DFT results

| compound | space group | theory | volume of the conventional unit cell [Å³] | number of formula units Z |
|---|---|---|---|---|
| monoclinic Bi12Cu12EuS36Sr11 | Pm | r²SCANh | 1617 | 1 |